## BaMnF4 in Cmc21
r²SCAN0 results
B_0: 60 GPa

## LaRhPdSnSb in P4/nmm, No. 129
DFT (r2SCAN) results
B_0: 109 GPa